crystal; space group; method; result
Cu5Sb; C2/m; DFT (PBEsol); cell volume (Z = 2) 158.1 Å³
trigonal ZrTaNb2N4; P3m1; PET-MAD-S 1.6 (machine-learned potential); volume of the unit cell (Z = 1) 87.74 Å³